{"formula": "Fm-3m TiC(100) on Pnma PtSi(100)", "xc": "r2SCAN+rVV10", "work of separation [J/m²]": 2.55, "shortest distance across [Å]": 1.84, "contact potential [eV]": -0.571}